Q: What does r²SCAN+D3(BJ) give for InSbSe₃ (Cmc2₁, no. 36)?
A: The m_h* (harmonic average over directions) is 0.440 m0.